[r2SCAN+rVV10] Na2LiCdBr5 (space group Cmc21): energy above hull = 37 meV/atom, cohesive energy = 2.90 eV/atom, density = 3.96 g/cm³